Simulation summary

1. triclinic C12H32Br2CuO10 (P-1, no. 2): r2SCAN+rVV10 shifted to the HSE06 gap photon energy at which the direct absorption coefficient reaches 1 μm⁻¹ 3.45 eV, calculated optical absorption onset relative to Eg 0.25 eV, photon energy at which the direct absorption coefficient reaches 10 μm⁻¹ 4.48 eV, 589 nm absorption coefficient due to k-conserving transitions 0.00 per μm, ideal solar cell efficiency η (thickness L = 0.5 μm, direct absorption) 1.1 %
2. cubic MgZnC (F-43m, no. 216), 1 + 1 superlattice: DFT (PBEsol) (remark: doubtful) electron band mass 0.08 m0
3. tetragonal Cr5Os (P4/mmm, no. 123): r2SCAN meta-GGA reflectance at 450 nm 59 %, reflectance at 550 nm 59 %, reflectance at 633 nm 58 %, reflectance at 650 nm 57 %
4. monoclinic VP4 (vanadium tetraphosphide) (C2/c, no. 15): r2SCAN and PBEsol+U electronic part of the relative permittivity (εel) 18.4, ε_ionic 1.83, index of refraction 4.29, birefringence 0.472, sub-bandgap reflectance 0.387, electronic contribution to the polarizability 16.9 Å³ per formula unit
5. Ho2Pt9Ge3 (C2/c): r2SCAN meta-GGA electron occupation of the 4p subshell per germanium atom 2.8, occupied Ge 4p band center relative to the Fermi level -5.04 eV
6. rhombohedral Sc2SnC (R-3m, no. 166): r2SCAN meta-GGA elastic shear modulus 65.3 GPa, Young's modulus E 161 GPa, negative ratio of transverse to axial strain 0.23, calculated density 5.01 g/cm³, bulk modulus 99.5 GPa, universal anisotropic index 0.17
7. orthorhombic InTaO4 (indium tantalate) (Pnc2, no. 30): HSE06 hybrid DFT calculated band gap 5.1 eV
8. triclinic ZnCdN12 (P1, no. 1): PET-MAD-S 1.6 (machine-learned potential) E_f 0.4 eV per atom
9. amorphous lanthanum-hafnium-oxygen (18.2 at.% La, 18.2 at.% Hf and 63.6 at.% O), Nb_Hf defect, mean over sites: HSE06 hybrid DFT (remark: this method missed its lab check; a learned potential made the glass; only 2 of 6 sites gave a value) vertical trap level above the valence band edge for q = 0 → -1 5.37 eV, EC − Et, vertical transition 0 → -1 0.00 eV
10. tetragonal Hf2Pd3Zn (P4mm, no. 99): r2SCAN meta-GGA bulk modulus K 161 GPa
11. monoclinic Hf3SnO8 (P2, no. 3): r2SCAN meta-GGA maximum acousto-optical figure of merit n⁶p²/(ρv³) for longitudinal sound waves 1.69 10⁻¹⁵ s³/kg, maximum Brillouin figure of merit n⁷p²/(ρv) 11.6 10⁻⁹ m² s/kg, pressure coefficient of the mean refractive index -0.26 10⁻³ per GPa, max. stress optical coefficient (SOC) 9.80 per TPa
12. monoclinic Hf4ZrS10 (C2/m, no. 12), +4.5% shear strain between [010] and [001]: evGW0@r2SCAN calculated band gap 2.0 eV